Calculated properties

formula	symmetry	case	lab value	method	result
simple cubic Bi	Pm-3m	no spin	Bi (R-3m): density 9750 kg/m³ (at STP), cohesive energy 207.1 kJ/mol (sublimation enthalpy at 298 K)	r2SCAN+rVV10	theoretical density 10.27 g/cm^3; E$_{coh}$ 2.49 eV atom⁻¹; N(E$_F$) 0.533 per eV per atom
Ti$_3$S$_3$Se$_2$Te	P3m1	-	-	HSE06+D3(BJ)	DOS within ~0.2 eV of E$_F$ 0.197 states/eV per atom